At the GGA-PBEsol level, BaGa2Se4 (I4/m) shows a K_0 of 20 GPa.
At the r²SCAN level, Pd2CaP2 (I4/mmm) shows a K_0 of 122 GPa.
According to r²SCAN, GaIn2Ca (P4/mmm) has a K_0 of 45 GPa.
At the rVV10 level, K2SO4 (Pnma) shows a K_0 of 37 GPa.
At the r²SCAN level, Cu2MgSr (R-3m) shows a K_0 of 43 GPa.
According to SevenNet-0 (machine-learned potential), LuLaCdSiO6 (R3) has a K_0 of 148 GPa.
At the HSE level, Nb2W3Si3C8 (P3m1) shows a K_0 of 228 GPa.
According to r²SCAN, CoRuAlGe (F-43m) has a K_0 of 204 GPa.
According to r²SCAN, VTc2Si (Fm-3m) has a K_0 of 280 GPa.
According to r²SCAN, Li4B2O5 (C2/c) has a K_0 of 74 GPa.
At the r2SCAN+rVV10 level, AgOCN (P21/m) shows a K_0 of 25 GPa.
At the r²SCAN level, ZnZr (Pm-3m) shows a K_0 of 115 GPa.
According to r²SCAN, Ga2ZnRh (Cmcm) has a K_0 of 117 GPa.
According to GGA-PBEsol, Co2NbMg (Fm-3m) has a K_0 of 172 GPa.
According to r²SCAN, W3Nb2 (I4/mmm) has a K_0 of 257 GPa.
At the r²SCAN level, Pd3MgCa2Si4 (P-4m2) shows a K_0 of 99 GPa.
According to r2SCAN+rVV10, olivine ZnEr2S4 has a K_0 of 76 GPa.
At the r²SCAN level, CrTi4C5 (R-3m) shows a K_0 of 262 GPa.
At the r2SCAN+U level, Ti2O2F3 (Cc) shows a K_0 of 107 GPa.
At the r2SCAN+rVV10 level, C10H7BrN2O2 (P-1) shows a K_0 of 12 GPa.
According to MACE-MPA-0 (machine-learned potential), CGe8Si3 (P3m1) has a K_0 of 75 GPa.
According to GGA-PBEsol, YBeSi (P63/mmc) has a K_0 of 101 GPa.
At the r²SCAN level, La3CaSi8 (P-4m2) shows a K_0 of 76 GPa.
According to optB86b-vdW, (SF3)(BF4) (R3) has a K_0 of 8 GPa.
According to GFN1-xTB (tight binding), Sn2Si4CGe5 (R3) has a K_0 of 75 GPa.
According to r²SCAN, InRbO2 (Pna21) has a K_0 of 43 GPa.
At the GGA-PBEsol level, YRa2PO6 (Fm-3m) shows a K_0 of 159 GPa.
According to GGA-PBEsol, CaPdRhGe2 (I-4m2) has a K_0 of 108 GPa.
At the r²SCAN level, InPt4PdGe (P4/mmm) shows a K_0 of 201 GPa.
At the PET-OMat-S (machine-learned potential) level, Zn6CuGaTi4 (P2/c) (SL with (m, n) = (2, 2)) shows a K_0 of 102 GPa.
At the r2SCAN+rVV10 level, Pd2Ba2SbAs (P-6m2) shows a K_0 of 62 GPa.
According to r2SCAN+U, Zn2Cr5P6O24 (P-1) has a K_0 of 146 GPa.